With r2SCAN meta-GGA, we obtain for the crystalline NbAlC₂/a-ZrO₂ interface (remark: a learned potential made the glass; this method failed its lab check) a WF_eff of 3.622 eV.
With r2SCAN meta-GGA, we obtain for the largely disordered LaTa/a-ZrO₂ interface, interfacial oxygen 4.5 nm⁻² (remark: a learned potential made the glass; this method failed its lab check) a WF_eff of 3.584 eV.
Calculations on the FeNi/a-ZrO₂ interface with r2SCAN meta-GGA (remark: a learned potential made the glass; this method failed a lab check: effective work function on HfO₂) yield a WF_eff of 4.322 eV.
With r2SCAN meta-GGA, we obtain for crystalline Mo3HfN4 on amorphous HfO2 with 4.5 O/nm² between them (remark: a learned potential made the glass; this method failed its lab check) a WF_eff of 4.824 eV.
Calculations on the crystalline W₃Mg/a-ZrO₂ interface with r2SCAN meta-GGA (remark: a learned potential made the glass; this method failed its lab check) yield a WF_eff of 3.791 eV.
Calculations on the crystalline Hf₃WC₄/a-HfSiO₄ interface, interfacial oxygen 7 nm⁻² with r2SCAN meta-GGA (remark: a learned potential made the glass; this method failed its lab check) yield a WF_eff of 4.381 eV.
Calculations on the Sn₃Pb/a-SiO₂ interface with r2SCAN meta-GGA (remark: a learned potential made the glass) yield a WF_eff of 4.11 eV, a work function Φ of the detached electrode of 4.04 eV and an unrelaxed interfacial separation energy per unit area of 0.094 J/m^2.
Calculations on the Sb₃Hf/a-HfO₂ interface with r2SCAN meta-GGA (remark: a learned potential made the glass; this method failed a lab check: effective work function on HfO₂) yield a WF_eff of 4.189 eV.